the BiInBa (101) surface (space group Pnma, #62) was studied in r2SCAN (remark: on (101), O next to Ba, H to Ba and In), where its barrier to splitting adsorbed H2O in r2SCAN equals 0.35 eV and its transition-state energy for splitting H2O in r2SCAN equals -0.408 eV.